Calculated properties

* CaSi on Si(001), with segregated N: r2SCAN with HSE06 band edges (remark: this method failed its lab check) electron barrier 0.45 eV, hole barrier 0.67 eV
* Cmcm YGe(010)/P2$_{1}$ Te$_{2}$O$_{5}$(001) interface: r2SCAN+rVV10 with HSE06 band edges (remark: this method failed a lab check: a barrier's change between two metals on one substrate) electron barrier 0.39 eV, hole barrier 2.94 eV
* Re(0001)–monolayer MoSi$_{2}$N$_{4}$ interface: r2SCAN+rVV10 with HSE06 band edges (remark: this method failed a lab check: a barrier's change between two contacts, against spectra) electron barrier 0.313 eV, hole barrier 2.064 eV
* C2/m TiO(20-1)/P6$_{3}$/mmc InGaO$_{3}$(10-10) interface: r2SCAN+rVV10 with HSE06 band edges (remark: this method failed a lab check: a barrier's change between two metals on one substrate) electron barrier -0.21 eV, hole barrier 3.51 eV
* TaC(100)–monolayer α-In$_{2}$Se$_{3}$ (tetrahedral In down) interface: r2SCAN+rVV10 with HSE06 band edges (remark: this method failed a lab check: a barrier's change between two contacts, against spectra) electron barrier -0.017 eV, hole barrier 1.554 eV
* P6$_{3}$/mmc Ti(0001)/P4$_{2}$/nmc HfO$_{2}$(001) interface: r2SCAN+rVV10 with HSE06 band edges (remark: this method failed a lab check: a barrier's change between two metals on one substrate) electron barrier 1.06 eV, hole barrier 5.25 eV
* Pm-3m NdCd(111) on P-3m1 PtS2(0001): r2SCAN+rVV10 with HSE06 band edges (remark: this method failed a lab check: a barrier's change between two metals on one substrate; 4f levels left out) electron barrier 0.583 eV, hole barrier 0.617 eV
* Ru$_{2}$Si on a H-terminated diamond(001) substrate: r2SCAN with HSE06 band edges (remark: this method failed its lab check) electron barrier 4.88 eV, hole barrier 0.42 eV